Crystal & Symmetry & Method & Remark & Result \\
\hline
(10$\bar{1}$1)-oriented Nb$_2$Fe$_3$Al surface & P6$_3$/mmc & r2SCAN meta-GGA & - & surface energy 2.63 J/m² \\
LaBi3Fe4O12 & Pm & r²SCAN+U & - & hole mass (along b) 1.6 m_e; hole mass (at 3° from [101]) 2.4 m_e; hole mass (along [10−1]) 3.7 m_e \\
Na2NiSeS & Cmc21 & r2SCAN meta-GGA & - & electron effective mass 0.85 electron masses \\
fcc Ar & - & MGGAC & doubtful & hole mass (harmonic mean over directions) 2.964 m_e \\